DFT results

- a-Ni–W–Si–N (60 at.% Ni, 9 at.% W, 9 at.% Si and 22 at.% N): r2SCAN (remark: a learned potential made the glass; this method failed its lab check) total thermal conductivity κ_tot at 600 K 8.53 W m-1 K-1
- W–Ni metallic glass (61 at.% W and 39 at.% Ni): r2SCAN (remark: a learned potential made the glass; some cells are partly ordered; this method failed its lab check) total thermal conductivity κ_tot at 100 K 2.24 W m-1 K-1, total thermal conductivity κ_tot at 150 K 3.19 W m-1 K-1, total thermal conductivity κ_tot at 200 K 4.10 W m-1 K-1, total thermal conductivity κ_tot at 250 K 5.01 W m-1 K-1, total thermal conductivity κ_tot at 400 K 7.73 W m-1 K-1, total thermal conductivity κ_tot at 500 K 9.56 W m-1 K-1
- Zr–W–Si metallic glass (67 at.% Zr, 28 at.% W and 5 at.% Si): r2SCAN (remark: a learned potential made the glass; this method failed its lab check) total thermal conductivity κ_tot at 100 K 2.03 W m-1 K-1, total thermal conductivity κ_tot at 150 K 2.87 W m-1 K-1, total thermal conductivity κ_tot at 200 K 3.69 W m-1 K-1, total thermal conductivity κ_tot at 250 K 4.52 W m-1 K-1, total thermal conductivity κ_tot at 400 K 7.01 W m-1 K-1, total thermal conductivity κ_tot at 500 K 8.70 W m-1 K-1
- Ta–Zr metallic glass (63 at.% Ta and 37 at.% Zr): r2SCAN (remark: a learned potential made the glass; some cells are partly ordered; this method failed its lab check) total thermal conductivity κ_tot at 600 K 11.2 W m-1 K-1
- Ni–Au–B metallic glass (61 at.% Ni, 22 at.% Au and 17 at.% B): r2SCAN (remark: a learned potential made the glass; the alloy has partly unmixed; this method failed its lab check) total thermal conductivity κ_tot at 600 K 17.2 W m-1 K-1
- Zr–Ta metallic glass (63 at.% Zr and 37 at.% Ta): r2SCAN (remark: a learned potential made the glass; some cells are partly ordered; this method failed its lab check) total thermal conductivity κ_tot at 100 K 2.24 W m-1 K-1, total thermal conductivity κ_tot at 150 K 3.20 W m-1 K-1, total thermal conductivity κ_tot at 200 K 4.12 W m-1 K-1, total thermal conductivity κ_tot at 250 K 5.05 W m-1 K-1, total thermal conductivity κ_tot at 400 K 7.85 W m-1 K-1, total thermal conductivity κ_tot at 500 K 9.75 W m-1 K-1
- amorphous N42W41Si17: r2SCAN (remark: a learned potential made the glass; this method failed its lab check) total thermal conductivity κ_tot at 600 K 3.61 W m-1 K-1
- PdCuNiP metallic glass (atomic ratio Pd:Cu:Ni:P = 40:30:10:20): r2SCAN (remark: a learned potential made the glass; this method failed its lab check) total thermal conductivity κ_tot at 100 K 2.02 W m-1 K-1, total thermal conductivity κ_tot at 150 K 2.85 W m-1 K-1, total thermal conductivity κ_tot at 200 K 3.64 W m-1 K-1, total thermal conductivity κ_tot at 250 K 4.41 W m-1 K-1, total thermal conductivity κ_tot at 400 K 6.74 W m-1 K-1, total thermal conductivity κ_tot at 500 K 8.35 W m-1 K-1